First-principles data

CsKZrF6 in P312, trigonal, (10-10) plane strained biaxially by -4.5%
functional: HSE
calculated smallest direct gap: 8.910 eV

Ge2BiSbSe5 in Cm, monoclinic, +1% uniaxial deformation along [100]
functional: r²SCAN
calculated smallest direct gap: 0.431 eV

CBrN in I4mm, tetragonal, external pressure of 4 GPa
functional: HISS
calculated smallest direct gap: 5.883 eV

Hf2Zr2S5Se3 in Pm
functional: r²SCANh
calculated smallest direct gap: 1.391 eV

Ga2Al3P4As in Imm2, orthorhombic
functional: rSCAN
calculated smallest direct gap: 1.866 eV

Pb2HgZnSe4 in Pm, monoclinic
functional: r²SCAN
calculated smallest direct gap: 1.610 eV

Zn2GaPN4 in I-4, +3% biaxial strain in the (001) plane
functional: r²SCAN
calculated smallest direct gap: 3.208 eV

Hf2Pt2S3Se5 in P3m1, trigonal, +1% uniaxial deformation along [1-100]
functional: HSE06+D3
calculated smallest direct gap: 1.612 eV
energy relative to the unstrained cell: 0.928 meV/atom
uniaxial stress, positive in tension: 1.357 GPa

Ag2Ga2S3Te in C2
functional: revPBE0
calculated smallest direct gap: 2.614 eV
shear modulus (Hill average): 20.03 GPa
Young's modulus (Hill average): 53.16 GPa
Poisson's ratio (Hill average): 0.327
longitudinal speed of sound in a polycrystal: 3.973 km/s
transverse speed of sound in a polycrystal: 2.014 km/s

SnSSe in P6_3mc, hexagonal, under biaxial strain of +3% in the (0001) plane, other dimensions fixed
functional: r²SCAN
calculated smallest direct gap: 1.325 eV

Sr4CaO5 in I4/m, tetragonal
functional: B1WC
calculated smallest direct gap: 4.782 eV

ScSb2S4Br in C2/m, monoclinic
functional: revTPSS
calculated smallest direct gap: 1.440 eV

Ba2Hf2ZrO8 in C2/m, monoclinic
functional: HSE
calculated smallest direct gap: 5.803 eV

CsNa2P in Pmmn, orthorhombic
functional: HSE
calculated smallest direct gap: 1.029 eV

Al7Sb5As2 in R3m, rhombohedral, under biaxial strain of +2% in the (0001) plane, other dimensions fixed
functional: HSE
calculated smallest direct gap: 1.015 eV

C7H6FN3O4S2 in P1, triclinic, under biaxial strain of +2.4% in the (001) plane, other dimensions fixed
functional: B1WC
calculated smallest direct gap: 4.769 eV

Zn2AlNO2 in Cmc2_1, orthorhombic
functional: HSE
calculated smallest direct gap: 3.273 eV
hole mass (harmonic mean over directions): 1.012 m_e

Li2SrSe2 in P-3m1, trigonal, (11-20) slab, d_slab = 8.6 Å
functional: GGA-PBEsol
calculated smallest direct gap: 2.701 eV

Cs2RuO2Cl4 in I4/mmm
functional: r²SCAN
calculated smallest direct gap: 1.692 eV

Ba2SrSn3O9 in Cmmm, orthorhombic
functional: r²SCAN
calculated smallest direct gap: 2.053 eV

In2Ga2S5Se in C2, monoclinic, uniaxially strained by -4.5% along [100], zero transverse strain
functional: SCAN0
calculated smallest direct gap: 2.392 eV

Mg2CdZn3Te6 in P3m1, trigonal
functional: evGW0@r²SCAN
calculated smallest direct gap: 2.482 eV

MgCd3O4 in P-43m
functional: HSE
calculated smallest direct gap: 1.854 eV

CaCd2Zn2Te5 in R3m, rhombohedral, +1.5% uniaxial deformation along [0001]
functional: RS-DDH
calculated smallest direct gap: 1.576 eV

C5H5N3O in P-1
functional: HSE06+D3(BJ)
calculated smallest direct gap: 3.934 eV

Rb4PdPtH4 in Cmmm, orthorhombic
functional: SCAN0
calculated smallest direct gap: 2.599 eV

tristrontium tungstate in C2/m, monoclinic, (010) plane strained biaxially by -1%
functional: r²SCAN0
calculated smallest direct gap: 5.679 eV

MgZn7SSe7 in P3m1, trigonal
functional: GGA-PBEsol
calculated smallest direct gap: 1.339 eV

Al4AsBi3 in Pmm2
functional: HSE
calculated smallest direct gap: 0.473 eV
hole mass (harmonic mean over directions): 0.274 m_e

BaScLiSSe2 in Cmcm, orthorhombic
functional: r²SCAN
calculated smallest direct gap: 1.885 eV

4H-zinc sulphide, uniaxially strained by +2% along [11-20], zero transverse strain
functional: HSE
calculated smallest direct gap: 3.316 eV
measured: unstrained ZnS (4H, P63mc): band gap = 3.85 eV

GeSiC2 in R3m, rhombohedral, applied [1-100]–[0001] shear of +1.2%
functional: HSE
calculated smallest direct gap: 2.803 eV